Computed values

## orthorhombic VPd2Zn (space group Fmmm)
PBEsol results
unit-cell volume (Z = 4): 222.1 Å³
volume per atom: 13.88 Å³

## rhombohedral RbSnAs (space group R3m)
PBEsol results
unit-cell volume (hexagonal axes): 295.9 Å³
number of formula units Z: 3

## Cr2Mn2Ge2C (space group I4/mmm)
r2SCAN+rVV10 results
unit-cell volume: 196.1 Å³
number of atoms in the cell: 14
volume per atom: 14.01 Å³

## monoclinic YCrO4F (space group C2/m)
r2SCAN+U results
unit-cell volume: 418.0 Å³
number of atoms in the cell: 28

## cubic palladium (Pd) (space group Fd-3m)
r²SCAN results
unit-cell volume: 380.1 Å³
number of atoms in the cell: 24
volume per atom: 15.84 Å³

## platinum (Pt)
LAK results
unit-cell volume (4 atoms): 64.28 Å³

## hexagonal Sc3RhPt2Sn3 (space group P-62m)
PBE results
unit-cell volume (9 atoms): 174.8 Å³
volume per atom: 19.42 Å³

## orthorhombic Fe4O5 (space group Cmcm)
r2SCAN+rVV10 results
remark: not the ground state
unit-cell volume (36 atoms): 352.3 Å³